Q: What does PET-MAD-S 1.6 (machine-learned potential) give for 4H hexagonal elemental silver?
A: The conventional cell volume is 69.84 Å³ and the number of atoms in the cell is 4.

Q: What does r2SCAN give for tetragonal CsIF in I4/mmm, tetragonal?
A: The conventional cell volume is 413.5 Å³ and the number of formula units Z is 4.

Q: What does HSEsol give for tetragonal hafnium germanide Hf3Ge2 in P4/mbm, tetragonal?
A: The conventional cell volume is 183.9 Å³, the number of formula units Z is 2 and the volume per atom is 18.39 Å³.

Q: What does MACE-MPA-0 (machine-learned potential) give for monoclinic Sn3Eu4S2Te5 in Cm, monoclinic?
A: The conventional cell volume is 896.2 Å³, the number of formula units Z is 2 and the volume per atom is 32.01 Å³.

Task: estimate the MACE-MPA-0 (machine-learned potential) result for tetragonal intermetallic Fe2CoMn in P4/mmm, tetragonal.
Answer: conventional cell volume 45.08 Å³, number of atoms in the cell 4 and volume per atom 11.27 Å³

Q: What does PET-OMAD-S (machine-learned potential) give for trigonal tin silicide SnSi2 in P3m1, trigonal?
A: The conventional cell volume (12 atoms) is 293.3 Å³.

Task: estimate the r²SCAN+rVV10 result for Al2CCl2 in R-3m.
Answer: conventional cell volume (hexagonal axes, 15 atoms) 253.5 Å³

Task: estimate the HSE06 result for rhombohedral gallium zirconium selenide Ga2ZrSe4 in R3m, rhombohedral.
Answer: conventional cell volume (hexagonal axes, 21 atoms) 586.7 Å³

Q: What does r²SCAN+D4 give for BiSb3Te6 in R-3m?
A: The conventional cell volume (hexagonal axes) is 2023 Å³, the number of atoms in the cell is 60 and the volume per atom is 33.72 Å³.

Task: estimate the SevenNet-l3i5 (machine-learned potential) result for trigonal strontium silver telluride SrAg2Te2 in P-3m1, trigonal.
Answer: conventional cell volume 150.0 Å³ and number of atoms in the cell 5

Task: estimate the PBE result for hexagonal Ti6CrC4Si in P-6m2, hexagonal.
Answer: conventional cell volume 146.0 Å³, number of formula units Z 1 and volume per atom 12.17 Å³

Task: estimate the r²SCAN+D3(BJ) result for Br in I4/m.
Answer: conventional cell volume 567.3 Å³ and number of atoms in the cell 16

Task: estimate the r2SCAN result for monoclinic KSePS in Cc, monoclinic.
Answer: conventional cell volume 466.6 Å³ and number of atoms in the cell 16

Task: estimate the r2SCAN result for LiCuHgBr4 in I-4.
Answer: conventional cell volume (Z = 2) 395.6 Å³

Q: What does r²SCAN+SOC give for hexagonal intermetallic PtZn3 in P63/mmc, hexagonal?
A: The conventional cell volume (8 atoms) is 111.8 Å³ and the volume per atom is 13.97 Å³.

Task: estimate the PBE result for triclinic silver tin fluoride AgSnF6 in P-1, triclinic.
Answer: conventional cell volume 132.1 Å³, number of formula units Z 1 and volume per atom 16.51 Å³

Q: What does r2SCAN give for orthorhombic SnCu4S4?
A: The conventional cell volume is 658.1 Å³ and the number of atoms in the cell is 36.

Task: estimate the PET-OMat-S (machine-learned potential) result for TiNbMoAl in F-43m.
Answer: conventional cell volume (16 atoms) 264.7 Å³ and volume per atom 16.54 Å³

Task: estimate the PET-OMat-S (machine-learned potential) result for BeO in Pm-3n.
Answer: conventional cell volume 102.9 Å³, number of formula units Z 6 and volume per atom 8.575 Å³

Task: estimate the r2SCAN result for monoclinic palladium telluride Pd5Te in C2/m, monoclinic.
Answer: conventional cell volume 389.5 Å³, number of atoms in the cell 24 and volume per atom 16.23 Å³

Q: What does r2SCAN give for CoFe4Te4 in Pmm2?
A: The conventional cell volume is 200.1 Å³ and the number of atoms in the cell is 9.

Task: estimate the PBE+D3 result for delafossite CuLaO2 in R-3m, rhombohedral.
Answer: conventional cell volume (hexagonal axes, 12 atoms) 219.7 Å³ and volume per atom 18.31 Å³

Q: What does PBEsol give for rhombohedral zinc gallium carbide Zn2Ga2C3 in R3m, rhombohedral?
A: The conventional cell volume (hexagonal axes, 21 atoms) is 255.5 Å³.

Task: estimate the r2SCAN result for NaCuZrSe3 in Cmcm.
Answer: conventional cell volume 529.2 Å³ and number of atoms in the cell 24

Task: estimate the r2SCAN result for orthorhombic zirconium trialuminide (ZrAl3) in Pmmn, orthorhombic.
Answer: conventional cell volume (Z = 6) 416.4 Å³

Q: What does LDA give for rhombohedral potassium iridium sulfide KIrS2 in R-3m, rhombohedral?
A: The conventional cell volume (hexagonal axes, Z = 3) is 227.7 Å³ and the volume per atom is 18.97 Å³.

Task: estimate the PBE+U result for orthorhombic perovskite VCaO3.
Answer: conventional cell volume 225.0 Å³ and number of atoms in the cell 20

Task: estimate the PBEsol result for triclinic CaAsP2 in P-1, triclinic.
Answer: conventional cell volume 162.5 Å³ and number of formula units Z 2

Task: estimate the r2SCAN result for rhombohedral AuGeTe2 in R-3m, rhombohedral.
Answer: conventional cell volume (hexagonal axes, Z = 3) 296.5 Å³

Task: estimate the PET-OMAD-S (machine-learned potential) result for rhombohedral Sb in R-3m.
Answer: conventional cell volume (hexagonal axes, 6 atoms) 178.6 Å³

Q: What does PET-OMat-S (machine-learned potential) give for triclinic Al4GaInSc6N12 in P-1, triclinic?
A: The conventional cell volume (24 atoms) is 252.1 Å³.

Task: estimate the PBE result for orthorhombic intermetallic HfZr2Ni3Sn3 in Imm2, orthorhombic.
Answer: conventional cell volume (18 atoms) 346.9 Å³